First-principles data

Task: estimate the r²SCAN result for Al<sub>2</sub>ZnSe<sub>4</sub> [No. 227].
Answer: net magnetic moment 0.00 μB per formula unit